Calculated properties

We ran r2SCAN on strontium palladium phosphide (SrPdP) [P63/mmc] and found that its majority-minus-minority spin polarisation of the current is 0.00 %, its lowest plasma frequency ωp along any direction is 0.86 eV, its intraband plasma frequency maximised over crystal directions is 5.85 eV, its resistivity–MFP product is 16.9 10⁻¹⁶ Ω m², its ρλ along the best axis is 11.6 10⁻¹⁶ Ω m² and its ρ × λ (worst-case axis) is 161.6 10⁻¹⁶ Ω m².
We ran r2SCAN+rVV10 on HfCd intermetallic [P4/nmm] and found that its majority-minus-minority spin polarisation of the current is 0.00 %, its rms Fermi velocity is 5.76 10⁵ m/s, its lowest plasma frequency ωp along any direction is 4.14 eV, its resistivity–MFP product is 15.2 10⁻¹⁶ Ω m², its ρλ along the best axis is 14.0 10⁻¹⁶ Ω m² and its ρ × λ (worst-case axis) is 18.5 10⁻¹⁶ Ω m².
We ran r2SCAN+rVV10 on In3Te2Se2 [C2/m] and found that its majority-minus-minority spin polarisation of the current is 0.00 %, its rms Fermi velocity is 7.89 10⁵ m/s, its lowest plasma frequency ωp along any direction is 2.50 eV, its resistivity–MFP product is 33.5 10⁻¹⁶ Ω m², its ρλ along the best axis is 26.2 10⁻¹⁶ Ω m² and its ρ × λ (worst-case axis) is 61.2 10⁻¹⁶ Ω m².
When CeRu2Ge2 [I4/mmm] is calculated with r2SCAN+rVV10, the majority-minus-minority spin polarisation of the current is -34 %, the rms Fermi velocity is 3.61 10⁵ m/s, the lowest plasma frequency ωp along any direction is 2.50 eV, the resistivity–MFP product is 18.1 10⁻¹⁶ Ω m², the ρλ along the best axis is 9.9 10⁻¹⁶ Ω m² and the ρ × λ (worst-case axis) is 30.8 10⁻¹⁶ Ω m².
When L12 MgAg3 [Pm-3m] is calculated with r2SCAN, the majority-minus-minority spin polarisation of the current is 0.00 %, the lowest plasma frequency ωp along any direction is 8.84 eV, the intraband plasma frequency maximised over crystal directions is 8.84 eV, the resistivity–MFP product is 8.8 10⁻¹⁶ Ω m², the ρλ along the best axis is 8.8 10⁻¹⁶ Ω m² and the ρ × λ (worst-case axis) is 8.8 10⁻¹⁶ Ω m².
We ran r2SCAN on lanthanum aluminum germanide (LaAl3Ge3) [R-3] and found that its majority-minus-minority spin polarisation of the current is 0.00 %, its lowest plasma frequency ωp along any direction is 0.36 eV, its intraband plasma frequency maximised over crystal directions is 0.54 eV, its resistivity–MFP product is 544.9 10⁻¹⁶ Ω m², its ρλ along the best axis is 455.4 10⁻¹⁶ Ω m² and its ρ × λ (worst-case axis) is 897.3 10⁻¹⁶ Ω m².
We ran r2SCAN+rVV10 on lithium lutetium telluride (LiLu2Te3) [C2/m] and found that its majority-minus-minority spin polarisation of the current is 0.00 %, its rms Fermi velocity is 5.92 10⁵ m/s, its lowest plasma frequency ωp along any direction is 3.19 eV, its resistivity–MFP product is 24.8 10⁻¹⁶ Ω m², its ρλ along the best axis is 22.8 10⁻¹⁶ Ω m² and its ρ × λ (worst-case axis) is 29.6 10⁻¹⁶ Ω m².
When 2H-niobium(IV) selenide [P63/mmc] is calculated with r2SCAN, the majority-minus-minority spin polarisation of the current is 21 %, the lowest plasma frequency ωp along any direction is 1.05 eV, the intraband plasma frequency maximised over crystal directions is 1.35 eV, the resistivity–MFP product is 78.3 10⁻¹⁶ Ω m², the ρλ along the best axis is 69.3 10⁻¹⁶ Ω m² and the ρ × λ (worst-case axis) is 105.6 10⁻¹⁶ Ω m².
We ran r2SCAN on magnesium hafnium nitride (MgHf3N4) [Pm-3m] and found that its majority-minus-minority spin polarisation of the current is 0.00 %, its lowest plasma frequency ωp along any direction is 6.71 eV, its intraband plasma frequency maximised over crystal directions is 6.71 eV, its resistivity–MFP product is 12.8 10⁻¹⁶ Ω m², its ρλ along the best axis is 12.8 10⁻¹⁶ Ω m² and its ρ × λ (worst-case axis) is 12.8 10⁻¹⁶ Ω m².
We ran r2SCAN+rVV10 on thallium barium lead oxide (TlBa2PbO6) [Pmna] and found that its majority-minus-minority spin polarisation of the current is 0.00 %, its rms Fermi velocity is 3.40 10⁵ m/s, its lowest plasma frequency ωp along any direction is 2.26 eV, its resistivity–MFP product is 32.6 10⁻¹⁶ Ω m², its ρλ along the best axis is 29.5 10⁻¹⁶ Ω m² and its ρ × λ (worst-case axis) is 35.8 10⁻¹⁶ Ω m².